DFT results

Compound & Space group & Functional & Result \\
\hline
CuAgEu2Sb2 & P-6m2, #187 & MACE-MPA-0 (machine-learned potential) & unit cell volume 155.9 Å³; number of formula units Z 1 \\
Cu2NiSr & R3m, #160 & AM05 & unit cell volume (hexagonal axes) 222.8 Å³; number of formula units Z 3 \\
Pt10RhIr & I4/mmm, #139 & HSE06 & unit cell volume 357.6 Å³; number of atoms in the cell 24 \\
RhSr8Si2O14 & C2, #5 & r2SCAN & unit cell volume (Z = 2) 727.0 Å³ \\
V2TaHfC4 & C2/m, #12 & r2SCAN & unit cell volume 165.7 Å³; number of atoms in the cell 16; volume per atom 10.36 Å³ \\
VMnSe & F-43m, #216 & PBE & unit cell volume (12 atoms) 170.0 Å³ \\
Rb2CsPF6 & R3, #146 & r2SCAN & unit cell volume (hexagonal axes, Z = 3) 622.0 Å³ \\
WTeSe & P-3m1, #164 & r²SCAN+D4 & unit cell volume (Z = 2) 139.6 Å³ \\
MoNb2O8 & Cmm2, #35 & WC & unit cell volume (Z = 2) 306.9 Å³ \\
Sc3Sb & Pm-3n & AM05 & unit cell volume 176.0 Å³; number of atoms in the cell 8 \\
HfZrPb2O6 & P4mm, #99 & vdW-DF-C09 & unit cell volume 143.0 Å³; number of formula units Z 1 \\
mercury(I) tungstate & C2/c, #15 & HSEsol & unit cell volume 453.0 Å³; number of formula units Z 4 \\